formula & symmetry & method & result \\
\hline
CsKNa$_{2}$Te$_{2}$ & P4mm & r²SCAN+rVV10, quasi-harmonic to first order, at constant pressure, with the electrons' part, if any & r2SCAN isobaric heat capacity at 300 K 151.8 J/(mol K) \\
BaSr2Bi2 & P-3m1 & PBEsol, harmonic & edge ratio ν$_{high}$/ν$_{low}$ of the lowest-frequency vibrational band gap calculated with PBEsol (1 if no gap opens) 1; zero-point vibrational energy calculated with PBEsol 14.1 meV atom⁻¹; S$_{vib}$ (298 K, PBEsol) 261.5 J/(mol K); constant-volume heat capacity at 298 K (PBEsol, harmonic approximation) 123.0 J/(mol K) \\
TaB$_{3}$ & C2/m & PET-MAD, harmonic (on a structure that the potential relaxed and DFT didn't) & MLIP ratio of the top to the bottom of the first phonon gap (1 if gapless) 1.47; MLIP zero-point energy E$_{ZPE}$ 93.8 meV atom⁻¹; S$_{vib}$ (298 K, MLIP) 55.2 J/(mol K); constant-volume heat capacity C$_{V}$ at 298 K (MLIP, harmonic approximation) 61.6 J/(mol K) \\
KNbO$_{3}$ & Pnma & PBEsol, harmonic, at constant volume & constant-volume heat capacity at 298 K (PBEsol, harmonic approximation) 101.0 J/(mol K) \\